crystal  space group  case  method  remark  result  experiment
orthorhombic intermetallic HfTi4In  Cmmm  -  r2SCAN  -  intensity reflection coefficient at 450 nm 56 %; intensity reflection coefficient at 550 nm 57 %; intensity reflection coefficient at 633 nm 58 %; intensity reflection coefficient at 650 nm 58 %  -
RbAlCl6  P1  -  vdW-DF3-opt1  -  V/N 30.1 Å^3/atom  -
orthorhombic cesium tin chloride Cs2SnCl4  Fmm2  -  r2SCAN+rVV10  -  crystal density 3.36 g/cc; decomposition energy (negative if stable) 31 meV atom⁻¹; E_coh 3.34 eV per atom  -
trigonal silver magnesium gallium fluoride AgMgGaF6  P-31c  electron carriers  r2SCAN + SOC  -  maximum S²σ/τ at 300 K 3.0 ×10¹⁰ W/(m K² s); maximum S²σ/τ at 900 K 17 ×10¹⁰ W/(m K² s)  -
monoclinic RbBaC2O6  C2/c  -  r2SCAN  -  calculated band gap 0.00 eV  -
A-type Dy2O3  -  H interstitial (H_i), optimal growth conditions for forming the defect  r2SCAN with HSE06 band edges  -  energy of formation for net charge +1 with the electron chemical potential at the VBM -1.31 eV; energy of formation for net charge -1 with the electron chemical potential at the VBM 5.39 eV  -
trigonal strontium tantalum oxide SrTa2O6  P-31m  -  N12-SX  -  calculated band gap 6.18 eV  SrTa2O6 (orthorhombic, Pnma): band gap 4.4 eV
trigonal potassium plutonium bromide KPu2Br6  P-31m  -  r2SCAN+rVV10  -  saturation magnetic polarisation J_s 0.38 T  -
LaNiO3  R-3  -  HSE06  the magnetic order is undecided  maximum local magnetic moment 1.61 Bohr magnetons; saturation magnetic polarisation J_s 0.00 T  -
alpha-Al2O3  R-3c  F–Zr defect pair (FO–ZrAl)  HSE06  -  transition level ε(2+/1+) measured from the VBM 5.44 eV; transition level ε(2+/1+) measured down from the CBM 2.67 eV; transition level ε(1+/0) measured from the VBM 6.49 eV; transition level ε(1+/0) measured down from the CBM 1.62 eV; transition level ε(0/1-) measured from the VBM 6.66 eV; transition level ε(0/1-) measured down from the CBM 1.45 eV  -
SrTiO3/SrGeO3 heterojunction, pseudomorphic on LaAl0.5Ga0.5O3(001)  -  -  a dielectric-dependent hybrid + SOC  this method failed a lab check: barrier for electrons  barrier height for electrons going from the first layer to the second layer -1.31 eV  -
BaNiPuO6  P21/c  -  r2SCAN+U  -  m_e* at 2° from the (100) plane normal 2.2 mₑ; electron effective mass along the b axis 8.7 mₑ; electron effective mass m_e* at 2° from c 41 mₑ  -